r2SCAN+rVV10 gives monoclinic gadolinium osmium bromide (Gd4OsBr4) (C2/c) an effective hole mass along the crystallographic c axis of 0.68 m_e, a hole effective mass along the a axis of 23 m_e and a b-axis hole mass m_h,b of 24 m_e.